Calculated properties

compound & space group & case & method & remark & result \\
\hline
Dy$_{3}$Cu$_{3}$Sb$_{4}$ & I$\bar{4}$3d, cubic & - & DFT-HSE06 & - & ΔH$_{f}$ -0.87 eV/atom \\
21R-SiC & - & V$_{Si}$, Wyck. 3a, frac. coords. 0 0 0.62 & DFT-HSE06 & - & (2+/+) level relative to the valence band maximum 1.49 eV; (2+/+) level's depth below the conduction band minimum 1.25 eV; (+/-) level relative to the valence band maximum 1.98 eV; (+/-) level's depth below the conduction band minimum 0.75 eV; (-/2-) level relative to the valence band maximum 2.41 eV; (-/2-) level's depth below the conduction band minimum 0.33 eV \\
La3RuN5 & P4/ncc & gap: HSE06, wavelength: 248, period: 100, width: 30, height: 150 & Meep, on r2SCAN+rVV10 & - & ER of the wire-grid polarizer (WGP) at 248 nm 40.2 dB; WGP transmission T (λ = 248 nm) 43 % \\
Mn3O2(BO3) & P2/m & - & r2SCAN+U & - & elastic modulus c$_{46}$ 2.1 GPa \\
a-SiO$_{2}$–Y$_{2}$O$_{3}$–La$_{2}$O$_{3}$ (66.7 mol% SiO$_{2}$, 19.3 mol% Y$_{2}$O$_{3}$, 14 mol% La$_{2}$O$_{3}$) & - & - & r2SCAN+rVV10 & a learned potential made the glass & density ρ 4.255 g/cc; E-modulus 88.941 GPa; average cation coordination 5.440; mean bond length 2.120 Å; formation energy E$_{f}$ -3.441 eV/atom \\
Co2PdSe4 & Fd-3m & - & DFT-r2SCAN & - & imaginary part of the interband dielectric function at 0.5 eV 47; imaginary part of the interband dielectric function at 0.75 eV 31; imaginary part of the interband dielectric function at 1 eV 11; imaginary part of the interband dielectric function at 1.25 eV 14; imaginary part of the interband dielectric function at 1.5 eV 18; imaginary part of the interband dielectric function at 2 eV 18 \\
LuAlCO & R$\bar{3}$m, rhombohedral & - & DFT-PBEsol & - & K$_{0}$ 171 GPa \\
HfTiCSe & P6$_{3}$mc, hexagonal & - & DFT-r2SCAN & - & EFG V$_{zz}$ (Hf) 6.10 ×10²¹ V/m²; EFG asymmetry parameter η at the Hf site 0.00; absolute value of eQV_zz/h at the hafnium nucleus 497 MHz; maximum hafnium nuclear quadrupole resonance (NQR) frequency 107 MHz; EFG V$_{zz}$ (Ti) 0.86 ×10²¹ V/m²; EFG asymmetry parameter η at the Ti site 0.00 \\